Calculated properties

We ran optB88-vdW on In₂Ga₃N₅ (I4̄m2, no. 119) (remark: doubtful: it includes the strain energy of another functional's geometry) and found that its formation energy is -0.33 eV per atom.
When Sn2Ge2S3Se (Cm) (-1% biaxial strain in the (001) plane) is calculated with GGA-PBEsol, the energy relative to the unstrained cell is 1.185 meV/atom and the mean in-plane stress, positive in tension is -0.868 GPa.